Computed values

compound	space group	system	functional	remark	result
nickel zirconium telluride NiZrTe$_2$	Cmce	-	r2SCAN+rVV10	-	Ni 3d orbital occupancy per atom 8.9; band center ε_3d − E$_F$ of occupied Ni states -1.95 eV; Zr 4d orbital occupancy per atom 3.1; band center ε_4d − E$_F$ of occupied Zr states -2.73 eV; Te 5s orbital occupancy per atom 1.8; band center ε_5s − E$_F$ of occupied Te states -11.59 eV
O1-NiO$_2$	-	uniaxially strained by +0.8% along [1-100]	LDA	doubtful: it relaxed to a cell whose proportions differ from the given one's by over 8%	lowest zone-center optical phonon frequency (negative if imaginary) 508.9 cm⁻¹
Hg$_{0.0625}$Mg$_{0.9375}$S$_{0.125}$Se$_{0.875}$/InP interface, (110) orientation, at the in-plane lattice constant of InP	-	-	HSE06 + SOC	this method failed a lab check: barrier for electrons	conduction band discontinuity ΔE$_c$ (positive if higher in InP) -0.616 eV
strontium bismuth oxide SrBi$_2$O$_4$	R-3m	-	r2SCAN+rVV10	-	absolute value of the nuclear quadrupole coupling constant of bismuth 874 MHz; highest zero-field quadrupole resonance frequency of the Bi nuclei 146 MHz
Pb6Mg4Se4TeS5	Pm	-	PBEsol	doubtful	average electron effective mass 0.26 mₑ
intermetallic Ni$_2$Pt	C2/m	-	r2SCAN	-	maximum local magnetic moment 0.98 μ_B; saturation magnetic polarisation J$_s$ 0.61 T; magnitude of the spin polarisation of the Fermi-level density of states 57 %; energy of the lowest non-ferromagnetic order relative to the ferromagnetic state 19.3 meV per magnetic atom
lanthanum palladium gold germanide La$_2$PdAuGe$_2$	P-6m2	-	r2SCAN	-	Au 5d orbital occupancy per atom 9.5; band center ε_5d − E$_F$ of occupied Au states -4.98 eV; Ge 4s orbital occupancy per atom 1.4; band center ε_4s − E$_F$ of occupied Ge states -8.30 eV; Ge 4p orbital occupancy per atom 3.1; band center ε_4p − E$_F$ of occupied Ge states -2.02 eV
BiMg30NiO32	Pmmm	-	r2SCAN+U	-	local magnetic moment on Ni 0.93 μ_B
Mg31PoTe24S8	Cm	-	HSEsol	-	enthalpy of formation -1.1 eV atom⁻¹
Nb$_3$B$_4$(001) [Immm] grown on 4H SiC(10-10)	-	-	r2SCAN+rVV10	this method failed a lab check: work of separation	work per unit area to separate the interface into two free surfaces 4.73 J m⁻²
cadmium zinc selenide CdZnSe$_2$	Pmn2$_1$	conduction-band electrons	r2SCAN + SOC	-	thermopower at 600 K for a doping level of 1e+18 cm⁻³ -312 μV K⁻¹; thermopower at 600 K for a doping level of 1e+19 cm⁻³ -138 μV K⁻¹; thermopower at 600 K for a doping level of 1e+20 cm⁻³ -42 μV K⁻¹
trigonal Se	P3$_1$21	-	derived from diffusion Monte Carlo on cohesion (with LDA's fixed nodes) and from the RPA on formation and cohesion (on r2SCAN's orbitals)	-	RPA underestimation of the cohesive energy 0.10 eV atom⁻¹
CaInAlSe4	I-4	-2% biaxial strain in the (100) plane	HSE06	-	calculated minimum direct band gap 3.366 eV; orientationally averaged effective hole mass (harmonic average) 1.088 mₑ; strain energy per atom 2.957 meV per atom; average of the two in-plane principal stresses (tension taken as positive) -0.787 GPa
Ti$_2$N$_2$S	Cmc2$_1$	-	PBEsol	-	average electron effective mass 0.97 mₑ
C$_{18}$H$_{20}$CuN$_4$O$_6$	P-1	(1-11) surface, terminated by H over OH$_4$, from the bulk band edges	r2SCAN+rVV10	-	CBM depth below vacuum 3.8 eV
MgSiAsP	I212121	-	r2SCAN	-	Pugh's ductility index (B/G) 2.06; speed of longitudinal sound waves 6.31 km s⁻¹; speed of sound (transverse waves) 3.43 km s⁻¹; mean sound velocity v$_m$ 3.82 km s⁻¹; θ$_{Debye}$ 406 K; glass limit of κ$_{lat}$ 0.93 W m⁻¹ K⁻¹
NaSbTe2	R-3m	-	r2SCAN+rVV10	-	density of states effective mass for electrons 0.23 mₑ; conduction-band effective DOS at 300 K 2.7e+18 cm⁻³; ΔE to next CB 0.57 eV; hole effective mass m$_p$* 0.63 mₑ; hole density-of-states effective mass 4.8 mₑ; N$_V$ (300 K) 2.6e+20 cm⁻³
Ba$_2$STe	R3m	-	DD-RSH-CAM	-	calculated band gap 2.9 eV
InAsS	P21/m	-	LDA	without LO-TO splitting	highest phonon wavenumber at q = 0 (without LO–TO splitting) 283 cm⁻¹
CaSO$_3$	P2$_1$/c	T/K = 300	r2SCAN	-	frequency at which the normalised accumulated lattice thermal conductivity reaches 50% 72 cm⁻¹; frequency at which the normalised accumulated lattice thermal conductivity reaches 90% 182 cm⁻¹
intermetallic W$_3$RuIr$_2$	P4/mmm	(101) surface, film 5.4 angstroms in thickness	HSE06	-	work function φ 4.6 eV
scandium indium plutonium oxide Sc$_2$InPuO$_8$	Cmmm	-	r2SCAN shifted to the HSE06 gap	-	refractive index n$_a$ at 589 nm 2.48; n (E ∥ b, λ = 589 nm) 2.34; refractive index n$_c$ at 589 nm 2.53
TiP-type HfP	-	-	r2SCAN	-	main component V$_{zz}$ of the EFG tensor at Hf -8.25 ×10²¹ V/m²; EFG asymmetry parameter η at the Hf site 0.00; absolute value of the nuclear quadrupole coupling constant of hafnium 672 MHz; highest zero-field quadrupole resonance frequency of the Hf nuclei 144 MHz
AgAuIn2S4	I-42m	-	r2SCAN+rVV10	-	density of states effective mass for electrons 0.057 mₑ; conduction-band effective DOS at 300 K 3.5e+17 cm⁻³; ΔE to next CB 2.55 eV; hole effective mass m$_p$* 0.79 mₑ; hole density-of-states effective mass 1.5 mₑ; N$_V$ (300 K) 4.5e+19 cm⁻³
Pu$_2$C$_2$Br	C2/c	-	r2SCAN	-	calculated band gap 0.0 eV
In2GaAlS6	C2/c	-	r2SCAN	-	average partial charge on indium by Bader partitioning 1.43 e; average partial charge on gallium by Bader partitioning 1.33 e; average partial charge on aluminum by Bader partitioning 2.35 e; average partial charge on sulfur by Bader partitioning -1.09 e
Sc$_2$TeO$_6$	P321	-	r2SCAN	-	enthalpy of formation -2.7 eV atom⁻¹
intermetallic Cu$_2$AuZn	P4/mmm	-	r2SCAN	-	cell volume per atom 14 Å³ per atom
FeAl(BO3)2	R-3	-	GW (G0W0 from r2SCAN)	-	calculated band gap 4.1 eV
Cs2PaCl6	P-3m1	-	r2SCAN+rVV10	-	magnetization M 0.1 μB/atom
titanium molybdenum silicide TiMoSi	Pnma	-	r2SCAN	-	Ti 3d PDOS at E$_F$ (states/eV/Ti atom) 0.68; Mo 4d PDOS at E$_F$ (states/eV/Mo atom) 0.56; Si 3p PDOS at E$_F$ (states/eV/Si atom) 0.078
SrYAgCl6	P-31c	-	r2SCAN+rVV10	-	average partial charge on silver by Bader partitioning 0.63 e; average partial charge on strontium by Bader partitioning 1.65 e; average partial charge on yttrium by Bader partitioning 2.20 e; average partial charge on chlorine by Bader partitioning -0.75 e